* ordered Ba$_{0.25}$Sr$_{0.75}$LiSb [C2/m]: r2SCAN hole conductivity effective mass (directional harmonic mean) 0.246 m_0
* Ga4PAsSb2 [I-42m]: r2SCAN hole conductivity effective mass (directional harmonic mean) 0.102 m_0
* CdBe$_{3}$SeTe$_{3}$ [Amm2]: PBEsol+D3(BJ) hole conductivity effective mass (directional harmonic mean) 0.289 m_0, G$_{VRH}$ 30.33 GPa, Young's modulus (Voigt–Reuss–Hill average) 78.27 GPa, Poisson's ratio (Voigt–Reuss–Hill average) 0.290, longitudinal wave velocity of the polycrystalline aggregate 4.316 km/s
* ordered K$_{1.5}$Na$_{0.5}$Mo$_{0.5}$W$_{0.5}$O$_{4}$ [P3m1]: PBEsol (remark: doubtful) hole conductivity effective mass (directional harmonic mean) 4.302 m_0
* Cd$_{3}$In$_{2}$O$_{6}$ [R3m]: r2SCAN+D3(BJ)-ATM hole conductivity effective mass (directional harmonic mean) 0.638 m_0
* RbPtO6I [P312]: PBEsol (remark: doubtful) hole conductivity effective mass (directional harmonic mean) 6.341 m_0
* C$_{26}$H$_{26}$S$_{2}$ [P$\bar{1}$], at 4 gigapascals: optB88-vdW (remark: doubtful) hole conductivity effective mass (directional harmonic mean) 1.165 m_0
* HfSn2GeO8 [C2/m]: TPSS hole conductivity effective mass (directional harmonic mean) 1.583 m_0
* Ba3PbW2O6F8 [P1], on the lattice of Ba3CaW2O6F8: LDA hole conductivity effective mass (directional harmonic mean) 3.930 m_0
* ZrTiO4 [I41md]: revTPSS hole conductivity effective mass (directional harmonic mean) 2.059 m_0
* ordered Cs$_{0.5}$Rb$_{0.5}$HCl$_{2}$ [I422], at 1 gigapascals: r2SCAN (remark: doubtful) hole conductivity effective mass (directional harmonic mean) 1.383 m_0
* C8H18N2Te4 [C2/m], -1.5% biaxial strain in the (100) plane: rVV10 hole conductivity effective mass (directional harmonic mean) 1.008 m_0, ΔE vs. the undeformed cell 0.055 meV/atom, average in-plane normal stress (+ tensile, − compressive) -0.127 GPa